r2SCAN run on Ca2PtRhO6 [C2/m, No. 12] finished: 50 K vibrational entropy = 7 J/(mol K), 100 K vibrational entropy = 35 J/(mol K), 200 K vibrational entropy = 108 J/(mol K), 298 K vibrational entropy = 176 J/(mol K), 600 K vibrational entropy = 326 J/(mol K), 1000 K vibrational entropy = 447 J/(mol K)
r2SCAN run on beta-OsP4 [P-1] finished: 50 K vibrational entropy = 3.5 J/(mol K), 100 K vibrational entropy = 18.0 J/(mol K), 200 K vibrational entropy = 58.5 J/(mol K), 298 K vibrational entropy = 94.5 J/(mol K), 600 K vibrational entropy = 171.5 J/(mol K), 1000 K vibrational entropy = 233.0 J/(mol K)
r²SCAN+rVV10 run on C2H5LiS [P21/c, No. 14] finished: 50 K vibrational entropy = 12.6 J/(mol K), 100 K vibrational entropy = 36.0 J/(mol K), 200 K vibrational entropy = 80.1 J/(mol K), 298 K vibrational entropy = 116.1 J/(mol K), 600 K vibrational entropy = 202.5 J/(mol K), 1000 K vibrational entropy = 285.3 J/(mol K)
r²SCAN+rVV10 run on Y2TeSe2 [Immm] finished: 50 K vibrational entropy = 31.0 J/(mol K), 100 K vibrational entropy = 81.0 J/(mol K), 200 K vibrational entropy = 154.0 J/(mol K), 298 K vibrational entropy = 201.0 J/(mol K), 600 K vibrational entropy = 286.5 J/(mol K), 1000 K vibrational entropy = 349.5 J/(mol K)
r²SCAN+U run on pyroxene SrCoGe2O6 finished: 50 K vibrational entropy = 12 J/(mol K), 100 K vibrational entropy = 49 J/(mol K), 200 K vibrational entropy = 131 J/(mol K), 298 K vibrational entropy = 199 J/(mol K), 600 K vibrational entropy = 347 J/(mol K), 1000 K vibrational entropy = 468 J/(mol K)
r2SCAN run on CaSnO3 [Cmcm, No. 63] finished: 50 K vibrational entropy = 4.0 J/(mol K), 100 K vibrational entropy = 18.5 J/(mol K), 200 K vibrational entropy = 57.5 J/(mol K), 298 K vibrational entropy = 92.5 J/(mol K), 600 K vibrational entropy = 168.5 J/(mol K), 1000 K vibrational entropy = 229.5 J/(mol K) [experimental value: CaSnO3 (Pnma): standard entropy 83.7 J/(mol K) (298 K)]
r2SCAN run on MgTiNi2Sb2 [I-42d, No. 122] finished: 50 K vibrational entropy = 10.8 J/(mol K), 100 K vibrational entropy = 47.4 J/(mol K), 200 K vibrational entropy = 121.2 J/(mol K), 298 K vibrational entropy = 174.0 J/(mol K), 600 K vibrational entropy = 274.8 J/(mol K), 1000 K vibrational entropy = 349.8 J/(mol K)
r²SCAN+rVV10 run on AgScTe2 [P-3m1, No. 164] finished: 50 K vibrational entropy = 33.2 J/(mol K), 100 K vibrational entropy = 79.2 J/(mol K), 200 K vibrational entropy = 140.4 J/(mol K), 298 K vibrational entropy = 178.4 J/(mol K), 600 K vibrational entropy = 247.2 J/(mol K), 1000 K vibrational entropy = 298.0 J/(mol K)
r2SCAN run on Sr7H12Br2 [P-6, No. 174] finished: 50 K vibrational entropy = 50 J/(mol K), 100 K vibrational entropy = 151 J/(mol K), 200 K vibrational entropy = 298 J/(mol K), 298 K vibrational entropy = 412 J/(mol K), 600 K vibrational entropy = 680 J/(mol K), 1000 K vibrational entropy = 920 J/(mol K)
r²SCAN+rVV10 run on Al2SnTe [I-42d] finished: 50 K vibrational entropy = 21.2 J/(mol K), 100 K vibrational entropy = 52.8 J/(mol K), 200 K vibrational entropy = 103.2 J/(mol K), 298 K vibrational entropy = 138.4 J/(mol K), 600 K vibrational entropy = 204.8 J/(mol K), 1000 K vibrational entropy = 255.2 J/(mol K)
r2SCAN run on Ir3Si2 [P-3m1, No. 164] finished: 50 K vibrational entropy = 12.0 J/(mol K), 100 K vibrational entropy = 43.0 J/(mol K), 200 K vibrational entropy = 99.5 J/(mol K), 298 K vibrational entropy = 141.0 J/(mol K), 600 K vibrational entropy = 223.0 J/(mol K), 1000 K vibrational entropy = 285.5 J/(mol K)
r2SCAN run on Cs3AuSi4 [Pmmn] finished: 50 K vibrational entropy = 83.2 J/(mol K), 100 K vibrational entropy = 164.8 J/(mol K), 200 K vibrational entropy = 272.8 J/(mol K), 298 K vibrational entropy = 344.8 J/(mol K), 600 K vibrational entropy = 478.4 J/(mol K), 1000 K vibrational entropy = 579.2 J/(mol K)
r²SCAN+rVV10 run on Ba3LaYS6 [R-3c, No. 167] finished: 50 K vibrational entropy = 48 J/(mol K), 100 K vibrational entropy = 142 J/(mol K), 200 K vibrational entropy = 292 J/(mol K), 298 K vibrational entropy = 392 J/(mol K), 600 K vibrational entropy = 578 J/(mol K), 1000 K vibrational entropy = 716 J/(mol K)
r²SCAN+rVV10 run on AgGaTeSe [Cc, No. 9] finished: 50 K vibrational entropy = 34.4 J/(mol K), 100 K vibrational entropy = 75.2 J/(mol K), 200 K vibrational entropy = 133.6 J/(mol K), 298 K vibrational entropy = 170.8 J/(mol K), 600 K vibrational entropy = 239.2 J/(mol K), 1000 K vibrational entropy = 290.0 J/(mol K)
r2SCAN run on CaScIrO6 [P-31c] finished: 50 K vibrational entropy = 13.5 J/(mol K), 100 K vibrational entropy = 45.0 J/(mol K), 200 K vibrational entropy = 116.1 J/(mol K), 298 K vibrational entropy = 178.2 J/(mol K), 600 K vibrational entropy = 313.2 J/(mol K), 1000 K vibrational entropy = 422.1 J/(mol K)
r2SCAN run on AgCuPO4 [I-4, No. 82] finished: 50 K vibrational entropy = 18.2 J/(mol K), 100 K vibrational entropy = 52.5 J/(mol K), 200 K vibrational entropy = 109.9 J/(mol K), 298 K vibrational entropy = 155.4 J/(mol K), 600 K vibrational entropy = 254.8 J/(mol K), 1000 K vibrational entropy = 338.1 J/(mol K)
r2SCAN run on Al2O3 [C2/m, No. 12] finished: 50 K vibrational entropy = 0.5 J/(mol K), 100 K vibrational entropy = 5.5 J/(mol K), 200 K vibrational entropy = 27.5 J/(mol K), 298 K vibrational entropy = 54.0 J/(mol K), 600 K vibrational entropy = 121.0 J/(mol K), 1000 K vibrational entropy = 180.0 J/(mol K) [experimental value: Al2O3 (hexagonal, R-3c): standard entropy 51 J/(mol K) (298.15 K)]
r2SCAN run on Ba(SCN)2 [C2/c, No. 15] finished: 50 K vibrational entropy = 35.7 J/(mol K), 100 K vibrational entropy = 84.0 J/(mol K), 200 K vibrational entropy = 154.0 J/(mol K), 298 K vibrational entropy = 203.7 J/(mol K), 600 K vibrational entropy = 303.1 J/(mol K), 1000 K vibrational entropy = 383.6 J/(mol K)
r²SCAN+U run on ordered Mg0.75Zn0.25V2O4 [C2, No. 5] finished: 50 K vibrational entropy = 2.8 J/(mol K), 100 K vibrational entropy = 17.5 J/(mol K), 200 K vibrational entropy = 62.3 J/(mol K), 298 K vibrational entropy = 107.1 J/(mol K), 600 K vibrational entropy = 210.0 J/(mol K), 1000 K vibrational entropy = 294.7 J/(mol K)
r²SCAN+rVV10 run on Y2Se2S [Immm, No. 71] finished: 50 K vibrational entropy = 18.5 J/(mol K), 100 K vibrational entropy = 60.5 J/(mol K), 200 K vibrational entropy = 129.0 J/(mol K), 298 K vibrational entropy = 175.0 J/(mol K), 600 K vibrational entropy = 260.0 J/(mol K), 1000 K vibrational entropy = 323.0 J/(mol K)
r2SCAN run on TmBi2O4Br [P4/mmm, No. 123] finished: 50 K vibrational entropy = 28.8 J/(mol K), 100 K vibrational entropy = 80.0 J/(mol K), 200 K vibrational entropy = 164.8 J/(mol K), 298 K vibrational entropy = 228.0 J/(mol K), 600 K vibrational entropy = 356.0 J/(mol K), 1000 K vibrational entropy = 455.2 J/(mol K)
r2SCAN run on AgZn2GaO4 [I-42m, No. 121] finished: 50 K vibrational entropy = 24.8 J/(mol K), 100 K vibrational entropy = 66.4 J/(mol K), 200 K vibrational entropy = 140.0 J/(mol K), 298 K vibrational entropy = 199.2 J/(mol K), 600 K vibrational entropy = 322.4 J/(mol K), 1000 K vibrational entropy = 420.0 J/(mol K)
r2SCAN run on CuMo2SbO8 [C2/c, No. 15] finished: 50 K vibrational entropy = 18 J/(mol K), 100 K vibrational entropy = 67 J/(mol K), 200 K vibrational entropy = 167 J/(mol K), 298 K vibrational entropy = 251 J/(mol K), 600 K vibrational entropy = 430 J/(mol K), 1000 K vibrational entropy = 575 J/(mol K)
r²SCAN+U run on AgMo3O6(PO4)2 [P21/m] finished: 50 K vibrational entropy = 40 J/(mol K), 100 K vibrational entropy = 116 J/(mol K), 200 K vibrational entropy = 264 J/(mol K), 298 K vibrational entropy = 388 J/(mol K), 600 K vibrational entropy = 664 J/(mol K), 1000 K vibrational entropy = 898 J/(mol K)